Calculated properties

With r2SCAN, we obtain for Cr1 Sc2 Si2 (space group #12) a hull distance of 40 meV/atom, an atomisation energy per atom of 4.84 eV per atom, a DOS at the Fermi level of 0.49 per eV per atom, a bare electronic specific heat coefficient γ of 5.80 mJ/(mol K²) and a mass per unit volume of 3.75 g/cm3.
Calculations on CaYCo2Si4 (space group Amm2) with r2SCAN yield a hull distance of 50 meV/atom, an atomisation energy per atom of 4.90 eV per atom, a DOS at the Fermi level of 0.51 per eV per atom, a bare electronic specific heat coefficient γ of 9.60 mJ/(mol K²) and a mass per unit volume of 4.56 g/cm3.
Calculations on Zr3Ag2Ga4 (space group C2/m) with r2SCAN yield a hull distance of 104 meV/atom, an atomisation energy per atom of 4.23 eV per atom, a DOS at the Fermi level of 0.43 per eV per atom, a bare electronic specific heat coefficient γ of 9.00 mJ/(mol K²) and a mass per unit volume of 7.85 g/cm3.
Calculations on ordered SrGa1.5Al2.5 (space group #72) with r2SCAN yield a hull distance of 12 meV/atom, an atomisation energy per atom of 3.39 eV per atom, a DOS at the Fermi level of 0.21 per eV per atom, a bare electronic specific heat coefficient γ of 2.45 mJ/(mol K²) and a mass per unit volume of 4.03 g/cm3.
With r2SCAN, we obtain for Hf3ZnN (space group Cmcm) a hull distance of 0.0 meV/atom, an atomisation energy per atom of 6.05 eV per atom, a DOS at the Fermi level of 0.61 per eV per atom, a bare electronic specific heat coefficient γ of 7.25 mJ/(mol K²), a mass per unit volume of 12.53 g/cm3 and a heat of formation with spin-orbit effects included of -0.980 eV per atom.
With r2SCAN, we obtain for Ca1 Rh2 Sc1 (space group #123) a hull distance of 20 meV/atom, an atomisation energy per atom of 4.97 eV per atom, a DOS at the Fermi level of 0.34 per eV per atom, a bare electronic specific heat coefficient γ of 3.20 mJ/(mol K²) and a mass per unit volume of 6.69 g/cm3.
With r2SCAN, we obtain for Co2 Zn1 (space group #12) a hull distance of 83 meV/atom, an atomisation energy per atom of 3.60 eV per atom, a DOS at the Fermi level of 0.37 per eV per atom, a bare electronic specific heat coefficient γ of 2.61 mJ/(mol K²) and a mass per unit volume of 8.84 g/cm3.
Calculations on Fe5 Hf3 P4 (space group #6) with r2SCAN yield a hull distance of 46 meV/atom, an atomisation energy per atom of 5.44 eV per atom, a DOS at the Fermi level of 0.41 per eV per atom, a bare electronic specific heat coefficient γ of 11.5 mJ/(mol K²), a mass per unit volume of 9.75 g/cm3 and a heat of formation with spin-orbit effects included of -0.779 eV per atom.
Calculations on Y2InP (space group R-3m) with r2SCAN+rVV10 yield a hull distance of 76 meV/atom, an atomisation energy per atom of 4.90 eV per atom, a DOS at the Fermi level of 0.43 per eV per atom, a bare electronic specific heat coefficient γ of 4.00 mJ/(mol K²) and a mass per unit volume of 5.17 g/cm3.
With r2SCAN, we obtain for Al3 Ba10 Ge7 (space group #193) a hull distance of 0.0 meV/atom, an atomisation energy per atom of 3.55 eV per atom, a DOS at the Fermi level of 0.25 per eV per atom, a bare electronic specific heat coefficient γ of 12.0 mJ/(mol K²) and a mass per unit volume of 4.72 g/cm3. In experiments on it, the density is 4.77 g/cm³ (direct density measurement).
With r2SCAN, we obtain for cubic Laves phase GdAl2 a hull distance of 0.0 meV/atom, an atomisation energy per atom of 4.30 eV per atom, a DOS at the Fermi level of 0.34 per eV per atom, a bare electronic specific heat coefficient γ of 2.40 mJ/(mol K²) and a mass per unit volume of 5.72 g/cm3. When it is measured, the density is 5.689 g/cm³ (X-ray density).
Calculations on As1 Mo2 S2 (space group #11) with r2SCAN yield a hull distance of 42 meV/atom, an atomisation energy per atom of 4.68 eV per atom, a DOS at the Fermi level of 0.32 per eV per atom, a bare electronic specific heat coefficient γ of 3.80 mJ/(mol K²) and a mass per unit volume of 6.37 g/cm3.
Calculations on Mg3Co2Al7 (space group C2/c) with r2SCAN yield a hull distance of 66 meV/atom, an atomisation energy per atom of 3.49 eV per atom, a DOS at the Fermi level of 0.36 per eV per atom, a bare electronic specific heat coefficient γ of 10.1 mJ/(mol K²) and a mass per unit volume of 3.14 g/cm3.
With r2SCAN, we obtain for B4 Co1 Mn3 (space group #6) a hull distance of 38 meV/atom, an atomisation energy per atom of 5.28 eV per atom, a DOS at the Fermi level of 0.32 per eV per atom, a bare electronic specific heat coefficient γ of 5.92 mJ/(mol K²) and a mass per unit volume of 6.79 g/cm3.
With r2SCAN, we obtain for LuFe2Si2 (space group I4/mmm) a hull distance of 0.0 meV/atom, an atomisation energy per atom of 5.16 eV per atom, a DOS at the Fermi level of 0.30 per eV per atom, a bare electronic specific heat coefficient γ of 3.50 mJ/(mol K²) and a mass per unit volume of 7.61 g/cm3.
Calculations on Co1 Ti4 Zr1 (space group #12) with r2SCAN yield a hull distance of 77 meV/atom, an atomisation energy per atom of 4.92 eV per atom, a DOS at the Fermi level of 0.85 per eV per atom, a bare electronic specific heat coefficient γ of 11.94 mJ/(mol K²) and a mass per unit volume of 5.58 g/cm3.